crystal & symmetry & functional & remark & total magnetic moment [μB per formula unit] \\
\hline
C15 HfV2 & - & vdW-DF3-opt2 & - & 0.00 \\
Ca3YCoHf5Ti5SnO28 & P1 & r2SCAN+rVV10 & - & 0.00 \\
UCuAs2 & P4/nmm & AM05 & other calculations of this phase find no net moment & 2.10 \\
Ba3MgMn2O6 & C2 & DFT (r2SCAN) & - & 0.00 \\